With r2SCAN, for the best-conducting or the mean polarisation, we obtain for Sc5GeTe5 (C2/m) a lowest plasmon energy for the most conductive or the average polarisation of 0.74 eV.